Calculated properties

ScSiSe3 (R-3, no. 148), substitutional Cl impurity at the Se site (Cl_Se) / HSE06 hybrid DFT (remark: further charges may be stable) / (-/+) transition level above the valence band: 1.87 eV / (-/+) transition level below the conduction band: 0.16 eV
Ba4In2Te2Se5 (P4/mbm, no. 127), substitutional K impurity at the Ba site (K_Ba), Wyck. 4e, frac. coords [0, 0, 0.29] / r²SCAN+rVV10 with HSE06 band edges (remark: further charges may be stable) / free-to-bound emission linewidth at room temperature (electron capture in charge state 0): 0.37 eV
MgIr2Ga2 intermetallic (P4/mbm, no. 127), at 6 GPa / DFT-LDA / electronic density of states near the Fermi level (within about 0.2 eV): 0.236 states/eV per atom
MgCd2Se2S (Cmc2_1, no. 36) / HSE06 hybrid DFT / calculated band gap: 2.46 eV
TaNb2VN4 (Pmm2) / LAK / atomic volume: 10.6 Å³ per atom
Pt14BiSi20 (platinum bismuth silicide) (Pm, no. 6), middle dopant–dopant configuration / DFT (PBEsol) (remark: doubtful: the cells may differ in a second way, such as a distortion that only some of them made, so their differences needn't come from the stated change) / energy change ΔE on forming the pair from isolated defects: -0.086 eV
In3Al2SbTe6 (C2/m, no. 12) / SevenNet-0 (machine-learned potential) / formation energy per atom: -0.28 eV atom⁻¹
GeF2 (P212121) / r²SCAN+rVV10 / energy above hull (E_hull): 21 meV/atom / cohesive energy (E_coh): 4.15 eV atom⁻¹ / density ρ: 4.02 g/cm³ [experimental value: cohesive energy = 4.19 eV per atom (heats of formation), density = 3.64 g/cm³ (orthorhombic, 298 K)]